DFT results

We ran r²SCAN on CaAg3B (space group P-6m2) (on the lattice of CaPt3B) and found that its mean distance to the nearest neighbour is 2.366 Å and its mean distance from the Ag site to its 2 nearest neighbours is 2.206 Å.
When orthorhombic CaLuO(BO3) (space group Pnma, no. 62) (at 300 kelvin) is calculated with r²SCAN, the frequency below which heat is carried in 100 nm grains (50%) is 78 cm-1 and the frequency below which heat is carried in 100 nm grains (90%) is 280 cm-1.
When cubic V6IrSb (space group Pm-3, no. 200) is calculated with r²SCAN, the reflectance (450 nm) is 64 %, the reflectance (550 nm) is 66 %, the reflectance (633 nm) is 64 % and the reflectance (650 nm) is 65 %.
We ran r²SCAN on monoclinic Zr2Ti3Ni2 (space group C2/m, no. 12) and found that its quadrupole coupling size (Ni) is 19.6 MHz and its highest NQR line (Ni) is 9.83 MHz.
We ran r2SCAN+rVV10 on triclinic C14H14CdN2O5 (space group P-1, no. 2) and found that its formation energy is -0.4 eV per atom.
We ran r²SCAN on monoclinic BiGaSnO5 (space group C2/c, no. 15) and found that its energy above hull is 61 meV/atom, its cohesive energy is 4.54 eV/atom, its density is 7.44 g/cm³ and its formation energy with spin-orbit coupling is -1.647 eV/atom.
We ran r2SCAN+rVV10 on La2ZnSe4 (space group Fd-3m) and found that its distance to the next valence band is 0.00 eV.
When tetragonal ordered Hf1.5Zr0.5Au (space group P4mm, no. 99) is calculated with r²SCAN, the shear modulus is 60.1 GPa, the Young's modulus is 157 GPa, the Poisson ratio is 0.31, the density is 13.8 g/cm³, the hydrostatic bulk modulus is 138 GPa and the universal anisotropy index is 0.58.
We ran r2SCAN+rVV10 on non-crystalline Ge-Se-Te (36 at.% Se and 28 at.% Te, balance Ge) (remark: a learned potential made the glass; this method failed its lab check; its conductivities tend to be low) and found that its Allen-Feldman thermal conductivity (100 K) is 0.130 W/(m K), its Allen-Feldman thermal conductivity (150 K) is 0.137 W/(m K), its Allen-Feldman thermal conductivity (200 K) is 0.140 W/(m K), its Allen-Feldman thermal conductivity (250 K) is 0.141 W/(m K), its Allen-Feldman thermal conductivity (400 K) is 0.143 W/(m K) and its Allen-Feldman thermal conductivity (500 K) is 0.143 W/(m K).
When CsAgF2 (space group P4/mmm) is calculated with r²SCAN, the volume is 21 Å³ per atom.
When KBiW2O8 (space group C2/c) is calculated with r²SCAN, the formation energy is -2.2 eV per atom.
We ran GW (G0W0@r2SCAN) on monoclinic HfPN3 (space group C2/c, no. 15) and found that its calculated least direct gap is 4.30 eV, its quasiparticle weight at valence top is 0.78, its quasiparticle weight at conduction bottom is 0.82, its calculated band gap with spin-orbit coupling is 3.80 eV and its calculated least direct gap with spin-orbit coupling is 4.30 eV.
We ran r2SCAN + SOC on Zn5Se4S (space group P3m1) and found that its valence spin splitting is 0.00 meV and its conduction spin splitting is 0.00 meV.
When rhombohedral lead zirconate titanate 50/50 (space group R3m, no. 160) is calculated with GW (G0W0@r2SCAN), the calculated least direct gap is 4.20 eV.
When 1T-niobium(IV) sulfide (+1% uniaxial strain parallel to [11-20]) is calculated with GFN1-xTB (tight binding), the volume is 15 Å³ per atom.
When rhombohedral Cd2GeI6 (space group R-3m, no. 166) is calculated with r2SCAN+rVV10, the energy above hull is 0.0 meV/atom, the cohesive energy is 2.29 eV/atom, the density is 5.45 g/cm³ and the formation energy with spin-orbit coupling is -0.562 eV/atom.
When triclinic Zn(HF)2(AsF6)2 (space group P-1, no. 2) is calculated with HSE06, the calculated least direct gap is 7.58 eV and the calculated band gap with spin-orbit coupling is 7.49 eV.
When pyrochlore La2Hf2O7 (space group Fd-3m) is calculated with LDA (remark: without LO-TO splitting), the highest zone-center phonon is 764 cm⁻¹. As measured, it has a highest zone-centre phonon of 755 cm⁻¹ (pyrochlore, powder, highest Raman-active mode, F2g, Raman spectroscopy).
We ran SG4 on Sb incorporated on the Te sublattice in monoclinic Sn2SSe2Te (space group C2/m, no. 12) (site fraction 1/4) and found that its substitution energy is 0.9 eV.
We ran r²SCAN on monoclinic Cu3Sn(PO4)4 (space group Pm, no. 6) and found that its largest spin moment within a sphere is 0.63 μB.
When monoclinic Na3PdCr2S6 (space group C2/m, no. 12) is calculated with HSE06, the calculated least direct gap is 1.00 eV.
We ran PBEsol on rhombohedral Y6MoO12 (space group R-3, no. 148) (-3% uniaxial strain parallel to [11-20]) and found that its volume is 13 Å³ per atom.
We ran r²SCAN on Ca2Ni2Au (space group Immm) and found that its resistivity times mean free path along worst axis is 23.3 ×10⁻¹⁶ Ω m².
We ran r2SCAN+rVV10 on orthorhombic Ba3Sn4Bi4 (space group Immm, no. 71) and found that its volume is 36 Å³ per atom.